Computed values

Task: estimate the r²SCAN+rVV10 result for Cs2Ce2PaSe6 (C2/m).
Answer: volume of the conventional unit cell 818.0 Å³ and number of atoms in the cell 22

Q: What does PET-MAD-S 1.6 (machine-learned potential) give for HfTi2Al4 (I4/mmm)?
A: The unit cell volume is 235.9 Å³ and the number of atoms in the cell is 14.

Q: What does r²SCAN give for Li2Ag8Pb5Mg5S20 (I-4)?
A: The cell volume V (Z = 2) is 1942 Å³.

Q: What does r²SCAN give for Mn2Fe3NiSi2 (P42/nnm)?
A: The unit cell volume (Z = 2) is 176.8 Å³ and the volume per atom is 11.05 Å³.